Computed values

We ran PET-OMat-S (machine-learned potential) on HfNiSi [F-43m, no. 216] and found that its volume of the unit cell is 192.0 Å³ and its number of formula units Z is 4.
We ran r²SCAN on NaCaI3 [R-3] and found that its unit cell volume (hexagonal axes, 30 atoms) is 1190 Å³ and its volume per atom is 39.66 Å³.
When CaIr4Ga4 [I4/mmm] is calculated with r²SCAN, the cell volume is 290.9 Å³ and the number of formula units Z is 2.
We ran GGA-PBEsol on IrCuAl [Imma] and found that its unit cell volume is 167.4 Å³ and its number of atoms in the cell is 12.